Computed values

| compound | symmetry | method | remark | result |
|---|---|---|---|---|
| FeNi3Pt | P-1 | r2SCAN+SOC | - | spin magnetization μ₀M 1.11 T |
| Pd6Sn2P | P-62m | r²SCAN | - | imaginary dielectric function ε2 (interband only) at 0.5 eV 29; imaginary dielectric function ε2 (interband only) at 0.75 eV 30; imaginary dielectric function ε2 (interband only) at 1 eV 25; imaginary dielectric function ε2 (interband only) at 1.25 eV 27; imaginary dielectric function ε2 (interband only) at 1.5 eV 32; imaginary dielectric function ε2 (interband only) at 2 eV 27 |
| Mg2Mn3TiS8 | C2/m | r²SCAN | - | d ln M/d ln V 0.29; hydrostatic bulk modulus 71.0 GPa |
| BiSnSbO6 | P-31c | r²SCAN | - | volume per atom 14 A^3/atom |
| VN(100) [Fm-3m]/TiO2(110) [P42/mnm] stack | - | r2SCAN+rVV10 | this method failed a lab check: work of separation | work of separation (WoS) 1.01 J/m2 |
| As2Se | P-3m1 | r2SCAN+rVV10 | metallic, and in good metals electrons carry most of the heat | bulk/shear modulus ratio 1.59; longitudinal acoustic velocity 3.64 km/s; shear wave velocity 2.13 km/s; vm 2.36 km/s; Debye characteristic temperature 248 K; glass limit of κ_lat 0.55 W/m·K |
| Y3Pt2AgIn3 | P-62m | r²SCAN | - | imaginary dielectric function ε2 (interband only) at 0.5 eV 17; imaginary dielectric function ε2 (interband only) at 0.75 eV 15; imaginary dielectric function ε2 (interband only) at 1 eV 23; imaginary dielectric function ε2 (interband only) at 1.25 eV 34; imaginary dielectric function ε2 (interband only) at 1.5 eV 30; imaginary dielectric function ε2 (interband only) at 2 eV 22 |
| Sc2MgSn3 | C2/c | r²SCAN | - | elastic stiffness constant C11 111 GPa; elastic stiffness constant C12 34.7 GPa; elastic stiffness constant C13 50.9 GPa; elastic stiffness constant C22 166 GPa; elastic stiffness constant C23 24.8 GPa; elastic stiffness constant C33 107 GPa |